Calculations on Tl2TiBr6 in Fm-3m with r2SCAN+rVV10 yield an electron effective mass m_n* (density of states) of 4.1 m_0, a CB effective density of states at 300 K of 2.1e+20 cm⁻³, an energy separation between the two lowest conduction bands of 0.00 eV, an effective hole mass of 1.2 m_0, a hole density-of-states effective mass of 6.6 m_0 and a hole effective density of states (Nv) at 300 K of 4.2e+20 cm⁻³.
With DFT-r2SCAN, we obtain for trigonal SrMgRh2Ga2 in P-3m1 (remark: metallic, and in good metals electrons carry most of the heat) a Pugh's ratio B/G of 1.93, a compressional wave velocity of 4.53 km/s, a speed of sound (transverse waves) of 2.50 km/s, a mean sound velocity v_m of 2.79 km/s, a Debye characteristic temperature of 308 K and a κ_ph,min of 0.73 W/(m K).
Calculations on orthorhombic TiTaB3(001) in Cmcm (9.2 Å thick film) with DFT-HSE06 yield an electronic density of states near the Fermi level (within about 0.2 eV) of 0.248 states/eV per atom.
With r2SCAN+rVV10 with HSE06 band edges, we obtain for cubic Cu(100) on top of orthorhombic GeAsSe(001) (remark: this method failed a lab check: a barrier's change between two metals on one substrate) a Schottky barrier Φ_n of 0.91 eV and a Schottky barrier Φ_p of 1.37 eV.
Calculations on a CuZn(110) coating on B-terminated HfB2(0001) with r2SCAN+rVV10 yield a work of interfacial separation per unit area of 3.59 J/m², an effective work of adhesion min(W_sep, 2γ_metal) of 3.23 J/m², a θ_c of 0 ° and an interlayer distance at the interface of 1.87 angstrom.
With DFT-PBEsol, we obtain for the (110) surface of Cs2NaTiF6 in Fm-3m (9.3 Å film) a max. atomic spin moment m_s of 0.865 μ_B.
With PET-OMat-S (machine-learned potential), we obtain for rhombohedral Ru2CoCu in R-3m a G_VRH of 108.3 GPa, an isotropic Young's modulus in the Voigt–Reuss–Hill (VRH) scheme of 276.4 GPa, an elastic constant C11 of 390.1 GPa, an elastic constant C12 of 139.6 GPa, an elastic constant C13 of 104.7 GPa and an elastic constant C33 of 374.8 GPa.
With DFT-r2SCAN, we obtain for monoclinic LaRuSi2 in P21/m a superconducting gap parameter Δ of 0.30 meV, a spread in the pairing gap Δ of 64 %, a London penetration length of 71 nm, a SC coherence length (ξ) of 200 nm, a γ (with electron-phonon mass enhancement) of 7.1 mJ/(K² mol of formula units) and an electronic density of states N(E_F) for both spin directions of 0.48 per eV per atom.
With r2SCAN with spin–orbit coupling, we obtain for trigonal CaAl2C2 in P-3m1 (remark: The undoped crystal's own electrons and holes change the coefficient by 10 μV/K or more up to 10¹⁸ per cm³ at 900 K, and the second set's often at heavier doping and lower temperature too. Those values hang on the gap, and on giving electrons and holes the same relaxation time. r2SCAN usually makes a gap too narrow. HSE06 gives these bands a gap of 1.59 eV) an a-axis electrical conductivity per relaxation time σ/τ of the undoped material at 600 K of 0.00035 ×10¹⁸ per Ω m s, an a-axis electrical conductivity per relaxation time σ/τ of the undoped material at 900 K of 0.025 ×10¹⁸ per Ω m s, a c-axis electrical conductivity per relaxation time σ/τ of the undoped material at 600 K of 0.00013 ×10¹⁸ per Ω m s and a c-axis electrical conductivity per relaxation time σ/τ of the undoped material at 900 K of 0.0098 ×10¹⁸ per Ω m s.
With DFT-r2SCAN, we obtain for winstanleyite (TiTe3O8) a formation energy from the elements of -1.65 eV/atom.
Calculations on monoclinic Ti4SnSi3 in P21/m with DFT-r2SCAN yield an incompressibility of 136 GPa.
With DFT-r2SCAN, we obtain for trigonal PbHf5C3Ge3 in P3m1 a calculated band-gap energy of 0.00 eV.
Calculations on tetragonal NiCrAsO6 in P42nm with r2SCAN+U yield a nickel site moment of 1.37 μ_B and a chromium site moment of 1.64 μ_B.
Calculations on orthorhombic CaIr5Zn7 in Imm2 with DFT-r2SCAN yield a bare intraband plasma frequency ħω_p of 2.77 eV, a lowest bare plasma energy over all polarisations of 1.95 eV, a lowest plasmon energy of 13.87 eV, a −Re(ε)/Im(ε) at a wavelength of 633 nm of 0.14, a solar absorptance of an opaque sample of 40 % and a T_vis of a 10 nm film of 24 %.
Calculations on cubic Co4B6O13 in I-43m (double counting: following, bands: pbesol, kelvin: 600) with PBEsol+DMFT at 600 K yield a magnetic-ion contribution to the states at the poorer edge of the DMFT gap (0 if there is no gap or a wide band sets it) of 85 %.
With DFT-r2SCAN, we obtain for tetragonal YbZn11 in I41/amd a reflectance at a wavelength of 450 nm of 73 %, a reflectance at a wavelength of 550 nm of 72 %, a reflectance at a wavelength of 633 nm of 69 % and a reflectance at a wavelength of 650 nm of 69 %.
Calculations on orthorhombic Y3Zn3Ge in Imm2 with DFT-r2SCAN yield a largest sphere-integrated spin magnetic moment of 0.14 μ_B.
With DFT-r2SCAN, we obtain for the 189Os Mössbauer spectrum of CrCo2Os in Cmcm an Os Mössbauer isomer shift with respect to the ¹⁸⁹Ir source of -1.30 mm/s.
With DFT-r2SCAN, we obtain for monoclinic Ba2CoB2O6(100) in C2/m (8.3 Å thick film) (remark: not the ground state) a magnetic moment per atom of 0.27 μ_B/atom.
With DFT-r2SCAN, we obtain for orthorhombic Cs2WO4(001) in Pnma (Cs-terminated, with 2 O beneath) a surface energy σ of 0.20 J/m².
With DFT-PBEsol, we obtain for tetragonal Ba4GaAl5MoO16 in I-4m2 a magnetic moment per atom of 0.00 μ_B/atom.
With r2SCAN+rVV10, we obtain for trigonal KScGeCl6 in P-31c an atomic volume of 28.3 Å³ per atom.
With r2SCAN+U shifted to the HSE06 gap, we obtain for monoclinic ZrV(PO4)2 in C2/m a real part of the refractive index for E ∥ b at 589 nm of 1.79, a n(589 nm) for E ⊥ bc of 1.85 and a refractive index n_c at 589 nm of 2.02.
With DFT-r2SCAN, we obtain for a neutral missing Sc atom in hexagonal Sc2RuAl3 in P63/mmc (Sc-rich limit) a formation energy E_f of 2.99 eV.